Mn2CoAl (space group F-43m), (111) surface, ending in half a plane of Mn over Al by r²SCAN => work function 3.8 eV
(111) AlNi9B8 surface (space group Cmcm), outermost layer Ni, subsurface B by r²SCAN => work function 5.0 eV